Simulation summary

With HISS, we obtain for orthorhombic Li3Ag2Cu (Amm2, no. 38) a unit cell volume of 190.9 Å³, a number of formula units Z of 2 and a volume per atom of 15.91 Å³.
With DFT-HSE06, we obtain for orthorhombic Cs3Au2I (Immm, no. 71) a unit cell volume (Z = 2) of 657.3 Å³ and a volume per atom of 54.77 Å³.
With PET-OMat-S (machine-learned potential), we obtain for monoclinic Ba2Sr6Ca (C2/m, no. 12) a unit cell volume of 998.8 Å³ and a number of formula units Z of 2.
Calculations on ZrAuMg4 (P6/mmm) with DFT-PBEsol yield a unit cell volume of 117.6 Å³ and a number of atoms in the cell of 6.
Calculations on cubic MnNi3S4 (P-43m, no. 215) with DFT (LDA) yield a unit cell volume of 125.7 Å³ and a number of formula units Z of 1.
With SOGGA, we obtain for tetragonal Ir4Cu (I4/m, no. 87) a unit cell volume (Z = 2) of 134.9 Å³ and a volume per atom of 13.49 Å³.
With DFT-r2SCAN, we obtain for tetragonal pentaniobium trisilicide (I4/mcm, no. 140) a unit cell volume of 515.2 Å³ and a number of formula units Z of 4.
Calculations on InP (Pa-3) with DFT-PBEsol yield a unit cell volume of 368.6 Å³, a number of atoms in the cell of 16 and a volume per atom of 23.04 Å³.
With MACE-MPA-0 (machine-learned potential), we obtain for orthorhombic scandium tantalate (Cmmm, no. 65) a unit cell volume of 146.0 Å³ and a number of atoms in the cell of 12.
With DFT-r2SCAN, we obtain for La7O6(O2)5 (C2/m) a unit cell volume (Z = 4) of 1375 Å³.
With DFT-r2SCAN, we obtain for tetragonal BaNi4Ge4 (I4/m, no. 87) a unit cell volume (Z = 2) of 298.6 Å³.
Calculations on trigonal Al2Cu (P-3m1, no. 164) with DFT-PBEsol yield a unit cell volume of 86.47 Å³, a number of atoms in the cell of 6 and a volume per atom of 14.41 Å³.
With PBE0, we obtain for monoclinic Ca5Sc2O8 (C2/m, no. 12) a unit cell volume (Z = 2) of 411.0 Å³.
With DFT (LDA), we obtain for cubic TaVMoRh (F-43m, no. 216) a unit cell volume (16 atoms) of 231.7 Å³.
With PBEsol+D3(BJ), we obtain for triclinic C32H34N2O2S2 (P-1, no. 2) (remark: doubtful: the cell isn't fully relaxed) a unit cell volume (72 atoms) of 615.0 Å³.
With DFT-PBEsol, we obtain for rhombohedral SrSnSe2 (R-3m, no. 166) a unit cell volume (hexagonal axes) of 342.6 Å³, a number of atoms in the cell of 12 and a volume per atom of 28.55 Å³.
With PET-OMAD-S (machine-learned potential), we obtain for molybdenum a unit cell volume of 30.66 Å³, a number of atoms in the cell of 2 and a volume per atom of 15.33 Å³.
Calculations on rhombohedral cobalt ditelluride (R-3m, no. 166) with r2SCAN+rVV10 yield a unit cell volume (hexagonal axes) of 413.5 Å³, a number of formula units Z of 6 and a volume per atom of 22.97 Å³.
With DFT-r2SCAN, we obtain for orthorhombic KU2Pt4 (Immm, no. 71) a unit cell volume of 323.5 Å³ and a number of formula units Z of 2.
Calculations on trigonal Ir3RhPt2 (P3m1, no. 156) with DFT (LDA) yield a unit cell volume (Z = 1) of 85.10 Å³.
Calculations on orthorhombic In3SiO6 (Cmc2_1, no. 36) with DFT-r2SCAN yield a unit cell volume of 501.2 Å³ and a number of formula units Z of 4.
With r2SCAN+rVV10, we obtain for EuRe2O8 (P-3m1) a unit cell volume (11 atoms) of 175.0 Å³.
Calculations on tetragonal TiAuP (I4/mmm, no. 139) with r2SCAN+rVV10 yield a unit cell volume of 206.9 Å³ and a number of atoms in the cell of 12.
Calculations on orthorhombic Ge2SiN4 (Imma, no. 74) with DFT-PBEsol yield a unit cell volume (28 atoms) of 264.5 Å³.
With SevenNet-l3i5 (machine-learned potential), we obtain for rhombohedral YNi4GaAl2 (R-3m, no. 166) a unit cell volume (hexagonal axes) of 348.0 Å³, a number of atoms in the cell of 24 and a volume per atom of 14.50 Å³.
With r2SCAN+rVV10, we obtain for trigonal ZrSn4S7Se3 (P3m1, no. 156) a unit cell volume (Z = 1) of 358.5 Å³.
With PET-OMat-S (machine-learned potential), we obtain for CsKGe2H6 (Pm) a unit cell volume of 203.2 Å³ and a number of formula units Z of 1.
Calculations on Au2AgIn2 (P3m1) with PBE+D3(BJ) yield a unit cell volume of 202.1 Å³, a number of formula units Z of 2 and a volume per atom of 20.21 Å³.
Calculations on tetragonal AgHg2InTe4 (I-42m, no. 121) with DFT (LDA) yield a unit cell volume (Z = 2) of 524.6 Å³.
With r2SCAN+U, we obtain for cubic magnesium dimolybdate (Pa-3, no. 205) a unit cell volume of 715.6 Å³ and a number of atoms in the cell of 40.
Calculations on trigonal HfWN (P31m, no. 157) with SevenNet-0 (machine-learned potential) yield a unit cell volume (9 atoms) of 124.0 Å³.
With DFT-r2SCAN, we obtain for rhombohedral Pt3Ti2NiAl9 (R3, no. 146) a unit cell volume (hexagonal axes) of 740.7 Å³ and a number of atoms in the cell of 45.